DFT results

Crystal  Space group  System  Functional  Remark  Result
calcium ruthenium phosphide (CaRu2P2)  I4/mmm, no. 139  Sr-on-Ca substitution, 1 out of 5  HSE06  -  density of states within about 0.4 eV of the Fermi level 0.210 states/eV per atom
Hf4Zr2GaBi2  Amm2  -  MS1  doubtful: the cell isn't fully relaxed  density of states within about 0.4 eV of the Fermi level 0.403 states/eV per atom; energy of mixing from Hf6GaBi2 and Zr6GaBi2 in the P-62m structure -32.11 meV/atom
zirconium titanium selenide (ZrTi4Se10)  P-3m1, no. 164  neutral missing Ti atom (site 2 of 2), 45-atom host supercell  r2SCAN  -  density of states within about 0.4 eV of the Fermi level 0.356 states/eV per atom
La3GeSe2  Immm  neutral La interstitial, 30-atom cell  rev-vdW-DF2  -  density of states within about 0.4 eV of the Fermi level 0.442 states/eV per atom
Mn5PtCo6  Cmmm  -  PBEsol  -  density of states within about 0.4 eV of the Fermi level 1.144 states/eV per atom; spin polarisation near the Fermi level 28.59 %; largest spin moment on one atom 2.973 μB
Mg-Y-Pd compound Mg2YPd5  I4/mmm, no. 139  Cd-on-Mg substitution, 1 out of 8  rMS-RPBEl  -  density of states within about 0.4 eV of the Fermi level 0.337 states/eV per atom
HfTiZr2Co2Si6  Cm  -  LDA  -  density of states within about 0.4 eV of the Fermi level 0.724 states/eV per atom
Pt-Cu-Al compound Pt2CuAl  P4/mmm, no. 123  neutral Pt-on-Al antisite, 32-atom host supercell  r2SCAN  -  density of states within about 0.4 eV of the Fermi level 0.307 states/eV per atom
Zr-Pt-Cu compound Zr4PtCu  P4/mmm, no. 123  Au-on-Pt substitution, 1 out of 4  HSE03  -  density of states within about 0.4 eV of the Fermi level 0.572 states/eV per atom
BaMgIn3Ga  P3m1  -  HSE06  -  density of states within about 0.4 eV of the Fermi level 0.428 states/eV per atom
Hf-Rh compound Hf2Rh3  I4/mmm, no. 139  -  TM  -  density of states within about 0.4 eV of the Fermi level 0.633 states/eV per atom
Zr-Ga-Sn compound Zr5GaSn2  I4/mcm, no. 140  -  PBEsol  -  density of states within about 0.4 eV of the Fermi level 0.947 states/eV per atom
CuGe2As3  Cm, no. 8  -  HSEsol  -  density of states within about 0.4 eV of the Fermi level 0.056 states/eV per atom
In2Ge2Ga2Te3Se3  Amm2, no. 38  -  r2SCAN  -  density of states within about 0.4 eV of the Fermi level 0.305 states/eV per atom; highest zone-centre vibration of the computed cell 191.5 cm⁻¹
MoZrCN  P31m, no. 157  -  AM05  -  density of states within about 0.4 eV of the Fermi level 0.455 states/eV per atom
chromium phosphide (Cr2P)  Fm-3m, no. 225  -  HSE06  -  density of states within about 0.4 eV of the Fermi level 0.342 states/eV per atom; spin polarisation near the Fermi level -39.13 %; largest spin moment on one atom 2.999 μB